{"compound": "CrBO3", "space_group": "R-3c", "system": "300 K", "method": "r²SCAN+U", "phonon thermal conductivity along the a axis [W m-1 K-1]": 51, "lattice thermal conductivity κl in the b direction [W m-1 K-1]": 51, "lattice thermal conductivity along [001] [W m-1 K-1]": 46}
{"compound": "MoF3", "space_group": "R-3c", "system": "at 600 K", "method": "r²SCAN+U", "phonon thermal conductivity along the a axis [W m-1 K-1]": 3.5, "lattice thermal conductivity κl in the b direction [W m-1 K-1]": 3.5, "lattice thermal conductivity along [001] [W m-1 K-1]": 6.0}